Calculated properties

SrSnS3 (Cmcm), at 600 K; DFT-r2SCAN; frequency ω at which the normalized cumulative κL reaches 50%: 51 cm-1; frequency ω at which the normalized cumulative κL reaches 90%: 146 cm-1
LiSbTe2 (R-3m); DFT-PBEsol (remark: doubtful); ε(0): 100.7
La2MgZnS5 (Cmc21); DFT-r2SCAN; magnitude of e²qQ/h at the Zn site: 17.7 MHz; max. NQR freq. (Zn): 5.28 MHz
BaLa2Zn3 (P4/mmm); DFT-r2SCAN; magnitude of e²qQ/h at the La site: 25.3 MHz; max. NQR freq. (La): 5.42 MHz
AsSe2 (P21); r2SCAN+rVV10; shortest Se–Se bond length: 2.34 Å; dNN(As–Se): 2.38 Å
TiFeRhIn (F-43m); DFT-r2SCAN; ħω_p: 1.71 eV; root-mean-square Fermi velocity: 1.71 ×10⁵ m/s; product of electrical resistivity ρ and carrier mean free path λ: 32.5 ×10⁻¹⁶ Ω m²
Sc4Rh5In (P4/mmm); DFT-r2SCAN; indium 5p occupation number per atom: 2.1; occupied In 5p band centre relative to EF: -3.81 eV
Ba2GeO3 (P21/c); DFT-r2SCAN; net magnetic moment μ: 0.00 μB/atom
Mo3CoPtN (P213); r2SCAN with spin–orbit coupling; m_orb(Co) for M ∥ a: 0.068 μ_B; m_orb(Pt) for M ∥ a: 0.012 μ_B
VAgAl (P4/nmm); DFT-r2SCAN; G-modulus: 67.9 GPa; Young's modulus: 174 GPa; Poisson ratio (ν): 0.28; theoretical density: 6.79 g/cm3; bulk modulus: 131 GPa; universal anisotropy index (5G_V/GR + KV/KR − 6): 0.67
monoclinic GaAlO3; derived from r2SCAN and from AFQMC on cohesion (with the RPA's size correction); volume-normalised AFQMC cohesive energy: 0.579 eV/Å³
Sc6Mg5Bi (Cmmm); DFT-r2SCAN; G-modulus: 24.9 GPa; Young's modulus: 64.7 GPa; Poisson ratio (ν): 0.30; theoretical density: 3.58 g/cm3; bulk modulus: 54.1 GPa; universal anisotropy index (5G_V/GR + KV/KR − 6): 8.6
SrAg2F8 (I-4); r2SCAN shifted to the HSE06 gap; refractive index at 589 nm (E ⊥ c): 1.90; refractive index at 589 nm for light polarized along c: 1.61
Co4N (Pm-3m), +2.25% biaxial strain in the (001) plane; GAM; cell volume per atom: 10.9 Å^3/atom
a-(ZrO2)0.93(HfO2)0.07; r2SCAN+rVV10 (remark: a learned potential made the glass); ε∞: 4.77; total static dielectric constant: 25.9
Hf4SbAs2P (P-6m2); DFT-r2SCAN; R(450 nm): 40 %; R(550 nm): 52 %; R(633 nm): 58 %; R(650 nm): 58 %